First-principles data

RhClIBr (C2) was studied in HSE06+D3, where its volume of the conventional unit cell (Z = 4) equals 449.7 Å³.
Within SCAN, HfO<sub>2</sub> (Pca2<sub>1</sub>) is found to have a unit cell volume (Z = 4) of 130.5 Å³ and a volume per atom of 10.88 Å³.